[DFT (PBEsol)] thulium iron germanide (TmFe₂Ge₂) in I4/mmm (remark: another spin order may be lower): magnetic moment per formula unit = 3.67 μB
[r2SCAN+rVV10] LaAuIn in P-62m: magnetic moment = 0.00 μB/formula unit
[r2SCAN+U] CuNi2SbO6 in R3: net magnetic moment = 0.00 μB/formula unit
[optB86b-vdW] cerium monosulfide in Fm-3m: net magnetic moment = 0.00 μB/formula unit
[r2SCAN meta-GGA] La16Al15SbO48 in R3: total magnetic moment per formula unit = 0.00 μB
[DFT (PBE)] VMnP2S6 in C2 (remark: another spin order may be lower): total spin moment per formula unit = 2.0 μB
[r2SCAN meta-GGA] scandium hafnium aluminum carbide (ScHfAl₃C₄) in P6₃mc: total magnetic moment per formula unit = 0.00 μB
[r2SCAN meta-GGA] MgFe₂Pd₈ intermetallic in C2/m: net moment per formula unit = 8.44 μB
[r2SCAN+rVV10] FeSbO4 in F222: net moment per formula unit = 0.00 μB
[r2SCAN+rVV10] B₁₀F₁₂ in I4₁/a: net magnetic moment = 0.00 μB/formula unit
[HSE06 hybrid DFT] rock-salt ThC in Fm-3m: total spin moment per formula unit = 0.00 μB
[r2SCAN meta-GGA] mercury rhodium tantalum oxide (Hg₂RhTaO₆) in C2/m: total magnetic moment = 0.00 μB per formula unit
[HSE06+D3] zinc-blende tin carbide in F-43m: total spin moment per formula unit = 0.00 μB
[r2SCAN+rVV10] lithium mercury cadmium chloride (Li₈HgCd₃Cl₁₆) in Pm: net magnetic moment = 0.00 μB per formula unit
[r2SCAN+rVV10] Cs3Ta(O2)4 in I-42m: net magnetic moment = 0.00 μB per formula unit
[PBE+U] MnCrAsO₆ in P-42₁m: net magnetic moment = 6.00 μB per formula unit
[r2SCAN meta-GGA] CsK₃CdAsP in R3m: magnetic moment = 0.00 μB/formula unit
[r2SCAN+rVV10] Bi₄Se₃S₃ in Pmc2₁: magnetic moment = 0.00 μB per formula unit
[HSE06 hybrid DFT] NaIn(CO3)2 in Pbca: net moment per formula unit = 0.00 μB
[r2SCAN meta-GGA] MnCo₂Tl₃ intermetallic in P4/mmm (remark: another spin order may be lower): magnetic moment per formula unit = 6.82 μB
[DFT (PBE)] potassium thallium lutetium oxide (KTlLu₂O₄) in R-3m: net moment per formula unit = 0.00 μB
[r2SCAN meta-GGA] LaInPb₅ intermetallic in Cm: magnetic moment = 0.00 μB per formula unit
[DFT (PBEsol)] MnCo₄Al₂Cd intermetallic in Pmmm (remark: another spin order may be lower): total magnetic moment = 4.12 μB per formula unit
[r2SCAN+D4] Zr₂TeO₆ in P2₁/c: total magnetic moment = 0.00 μB per formula unit